First-principles data

- Zn2Sn2As3P (C2, no. 5): r2SCAN+rVV10 splitting of the top two valence bands 0.00 eV
- Tl3PmY2S6 (C2/m): r2SCAN+rVV10 splitting of the top two valence bands 1.06 eV
- PdS2O5 (Cmcm): r2SCAN+rVV10 splitting of the top two valence bands 0.74 eV
- Sr3MgH8 (P63mc, no. 186): DFT-r2SCAN splitting of the top two valence bands 0.00 eV
- RbAuS (Cmcm): r2SCAN+rVV10 splitting of the top two valence bands 0.88 eV
- Na2SrF4 (I41/amd, no. 141): DFT-r2SCAN splitting of the top two valence bands 0.00 eV
- Ag2InBSe4 (I-4, no. 82): DFT-r2SCAN splitting of the top two valence bands 0.81 eV
- TlIn5S7 (P21/m, no. 11): DFT-r2SCAN splitting of the top two valence bands 0.36 eV
- Li4Sr3Ge2N6 (C2/m, no. 12): DFT-r2SCAN splitting of the top two valence bands 0.10 eV
- La2BiInO7 (Imma, no. 74): DFT-r2SCAN splitting of the top two valence bands 0.32 eV
- LuCuW2O8 (P2/c): DFT-r2SCAN splitting of the top two valence bands 0.18 eV
- C6H16FeN2O6P2 (P-1, no. 2): r2SCAN+rVV10 splitting of the top two valence bands 0.16 eV
- K2TiGeS5 (Cmc21): r2SCAN+rVV10 splitting of the top two valence bands 0.00 eV
- RbCu2Br3 (Cmcm, no. 63): r2SCAN+rVV10 splitting of the top two valence bands 0.00 eV
- HgGaSeCl (P3m1, no. 156): r2SCAN+rVV10 splitting of the top two valence bands 2.15 eV
- CsRbSiSe3 (C2/m, no. 12): r2SCAN+rVV10 splitting of the top two valence bands 0.08 eV